Ca2Ag4InSn3 (P-4m2) was studied in r2SCAN meta-GGA, where its abs. cross section per particle volume (small sphere in water, 400–700 nm) equals 22 μm²/μm³ and its abs. cross section per particle volume (small sphere in water, 700–1350 nm) equals 6.2 μm²/μm³.
Experimentally, BeSe (F-43m) has a band gap of 4.3 eV (adamantine, 300 K). zinc-blende BeSe (F-43m, #216) (using the r²SCAN-relaxed structure) was studied in LC-ωPBE, where its calculated bandgap energy equals 8.06 eV.
Within DFT (PBEsol), Ba3Zn3SbAs2H3 (R3) (remark: doubtful) is found to have a one-third of the trace of the high-frequency dielectric tensor of 11.71 and a n_avg (long-wavelength limit, mean over directions) of 3.421.
The (10-11) surface of CsMnI3 (P63/mmc) (ending in half a plane of I over Mn, from the bulk band edges) was studied in HSE06 hybrid DFT, where its surface ionization energy equals 7.01 eV.
Within HSE12s, an ultrathin sheet of Se4SnZr (P2_1/m, #11) (1-layer slab) is found to have a surface ionization energy of 6.50 eV.
Ga3Ti5 (I4/mcm, #140) was studied in r2SCAN meta-GGA, where its fractional change in magnetic moment per fractional change in volume equals 0.98 and its bulk modulus (K) equals 123 GPa.
TiRu(100) grown on AlN(10-10), coincidence cell 2 was studied in r²SCAN+rVV10, where its closest atomic contact across the interface equals 2.12 Å and its interface dipole equals -0.389 eV.
BaCu2Zn (Pmmn) was studied in r2SCAN meta-GGA, where its interband ε2 at 3 eV equals 5.0 and its interband ε2 at 5 eV equals 3.8.
Within r²SCAN+rVV10, Na2CeNp2S6 (C2/m) is found to have a CBM effective mass of 1.60 mₑ.
A (103)-oriented surface of Ba2F2Te (I4/mmm, #139) (F termination above Ba) was studied in r²SCAN+rVV10, where its filled surface-state position with respect to the VB maximum equals 0.45 eV and its scalar surface stress ½ Tr f (positive if tensile) equals 0.7 N/m.
Within an optimally tuned hybrid with spin-orbit coupling, Ba4Be3N2O6Si (C2/m, #12) is found to have a calculated bandgap energy of 4.50 eV.
FeGePdRh (F-43m, #216) was studied in PBEsol+SOC, where its net spin moment equals 0.81 μB per atom.
AgAl5Zn6 (C2/m, #12) was studied in r2SCAN meta-GGA (remark: metallic, and in good metals electrons carry most of the heat), where its Pugh's ratio B/G equals 2.82, its speed of longitudinal sound waves equals 4.83 km s⁻¹, its transverse speed of sound equals 2.37 km s⁻¹, its average sound velocity equals 2.66 km s⁻¹, its Debye temperature TD equals 319 K and its κ_min equals 0.86 W/(m·K).
Bi3F5O2 (Pnma, #62) was studied in r2SCAN meta-GGA, where its electron effective mass m* (in-plane) equals 0.88 mₑ, its electron DOS mass mde equals 0.78 mₑ, its 300 K effective density of conduction-band states NC equals 1.7e+19 cm⁻³, its energy separation to the next conduction band equals 0.21 eV, its effective mass (holes) equals 11 mₑ and its hole effective mass parallel to the layers equals 8.3 mₑ.
SiGe(001) covered by V3Si was studied in r²SCAN with HSE06 band edges, where its Schottky barrier to the conduction band equals 0.67 eV and its Schottky barrier to the valence band equals 0.36 eV.
Ir4Si4Sr3 (I-43m, #217) was studied in r2SCAN meta-GGA, where its theoretical density equals 8.79 g cm⁻³, its signed distance to the hull of all other phases (positive above) equals 13 meV per atom, its cohesive energy Ec equals 5.65 eV/atom and its density of states at the Fermi energy equals 0.49 per eV per atom.
O4Rb2SrTh (P2/m, #10) was studied in r2SCAN meta-GGA, where its cell volume per atom equals 19.5 Å^3/atom.
As2MnTi6 (P-62m, #189) was studied in r2SCAN meta-GGA, where its closest Ti–Mn contact distance equals 2.43 Å and its closest Ti–As contact distance equals 2.64 Å.
CNb3Pd (Cmcm, #63) was studied in r2SCAN meta-GGA, where its Nb 4d electron count per atom (filled states) equals 4.1, its centroid of the occupied Nb 4d PDOS (EF = 0) equals -2.65 eV, its Pd 4d electron count per atom (filled states) equals 9.1, its centroid of the occupied Pd 4d PDOS (EF = 0) equals -3.91 eV, its C 2p electron count per atom (filled states) equals 3.2 and its centroid of the occupied C 2p PDOS (EF = 0) equals -4.39 eV.
C12H8MnN8 (P2_1, #4) was studied in r²SCAN+rVV10, where its closest C–H contact distance equals 1.08 Å, its shortest N–N bond length equals 1.17 Å, its closest C–N contact distance equals 1.33 Å and its closest Mn–N contact distance equals 2.19 Å.
AuGeLaSr (F-43m, #216) was studied in r2SCAN meta-GGA, where its cell volume per atom equals 27.3 Å^3/atom.
the AlGaAs2(112) [zincblende (110)]/Ge(110) heterojunction, coincidence cell 2 was studied in r²SCAN+rVV10 with HSE06 band edges (remark: not checked against measurements), where its valence band offset of AlGaAs2 with respect to Ge equals -0.93 eV and its conduction band offset of AlGaAs2 with respect to Ge equals 0.15 eV.
Within r²SCAN+rVV10, S3SiTl2 (P-1, #2) is found to have a stiffness coefficient c44 of 9.5 GPa, a stiffness coefficient c55 of 12.1 GPa, a stiffness coefficient c66 of 10.0 GPa, a stiffness coefficient c14 of 1.0 GPa, a stiffness coefficient c15 of -8.1 GPa and a stiffness coefficient c16 of -5.5 GPa.
Within optPBE-vdW, FeTa6V (Pmmm, #47) (remark: doubtful: it includes the strain energy of another functional's geometry) is found to have an energy relative to the I4/mmm ordering of -12.00 meV per atom.